Calculated properties

When cubic LuIr<sub>2</sub> (Fd-3m, No. 227) is calculated with r2SCAN meta-GGA, the average net Bader charge per Lu atom is 1.70 e and the average net Bader charge per Ir atom is -0.85 e.
When monoclinic GaBiS (C2/m, No. 12) is calculated with rev-vdW-DF2, the calculated bandgap energy is 0.00 eV.
We ran r²SCAN+U shifted to the HSE06 gap on CdInCrO4 (Imma) and found that its photon energy at which the direct absorption coefficient reaches 1 μm⁻¹ is 3.76 eV, its calculated onset–gap separation (E<sub>onset</sub> − E<sub>gap</sub>) is 0.88 eV, its photon energy at which the direct absorption coefficient reaches 10 μm⁻¹ is 4.24 eV, its direct optical absorption coefficient α at λ = 589 nm is 0.00 per μm and its ideal solar cell efficiency for a 0.5 μm thick absorber with direct absorption only is 0.9 %.
We ran r2SCAN meta-GGA on orthorhombic TaWIr<sub>2</sub> (Pmma, No. 51) and found that its electric field gradient V<sub>zz</sub> at W is 5.64 ×10²¹ V/m².
When CsK2LiBr4 (Cmcm) is calculated with r²SCAN+rVV10, the electric field gradient V<sub>zz</sub> at Cs is -2.18 ×10²¹ V/m², the EFG asymmetry (Cs) is 0.49, the magnitude of C<sub>Q</sub>(Cs) is 0.181 MHz, the highest-frequency Cs NQR line is 0.038 MHz, the electric field gradient V<sub>zz</sub> at K is 0.41 ×10²¹ V/m² and the EFG asymmetry (K) is 0.48.
We ran r2SCAN meta-GGA on cubic CaNiH<sub>3</sub> (Pm-3m, No. 221) and found that its ρ is 3.94 g/cc, its decomposition energy (negative if stable) is -23 meV per atom and its density of states at the Fermi level is 0.16 per eV per atom.
We ran GGA-PBEsol on cubic LuCo<sub>4</sub>Ga (F-43m, No. 216) and found that its N(E) within ~0.2 eV of E<sub>F</sub> is 1.360 states/eV per atom, its spin polarisation near the Fermi level is -54.60 % and its maximum local spin moment is 1.114 Bohr magnetons.
We ran r²SCAN+rVV10 with HSE06 band edges on a Hg monovacancy in SnHgAg₂Te₃S (Cm) (remark: further charges may be stable) and found that its E(2-/0) - E<sub>VBM</sub> is 0.24 eV and its E<sub>CBM</sub> - E(2-/0) is 0.31 eV.